According to DFT-r2SCAN, the (011) surface of SrSeO4 in P21/c has a surface energy per unit area of 0.37 J m-2.